Calculated properties

| formula | symmetry | case | method | result |
|---|---|---|---|---|
| AgTaZr | P4/nmm | - | r²SCAN | unsigned quadrupole coupling constant (QCC) of Ta 1174 MHz; position of the highest-frequency peak in the tantalum NQR spectrum 251 MHz; Ag-site Vzz -3.96 ×10²¹ V/m²; ηQ(Ag) 0.00 |
| Ti3Ir2NiGa3 | P-62m | (10-10) surface, 6.1 Å film | r2SCAN+rVV10 | surface energy 2.78 J/m² |
| ordered Zn0.25Cd0.75Se0.5Te0.5 | Cmm2 | - | GGA-PBEsol | lowest Γ-point phonon frequency excluding acoustic modes (imaginary reported as negative) 35.56 1/cm; mean phonon thermal conductivity κph at a temperature of 300 K 4.018 W m-1 K-1; average lattice thermal conductivity of the isotopically pure crystal at 300 K 4.069 W m-1 K-1 |
| wurtzite Si0.5Ge0.5 | P63mc | 1 GPa | HSE | lowest Γ-point phonon frequency excluding acoustic modes (imaginary reported as negative) 75.63 1/cm |